1. AgAuAs₂Te₂ (space group P2₁/c), temperature: 600, bands: hse06, carriers: holes, doping: 19: perturbation theory (r2SCAN) electronic permittivity, as AMSET was given it 23.9
2. Li₃Ti₄Ir₄CuSi₄ (space group P-43m), temperature: 900, bands: hse06, carriers: holes, doping: 19: perturbation theory (r2SCAN) electronic permittivity, as AMSET was given it 18.1